Computed values

According to LDA, Ga2TeSe [R3m] has a cell volume V (hexagonal axes, 12 atoms) of 315.9 Å³ and a volume per atom of 26.33 Å³.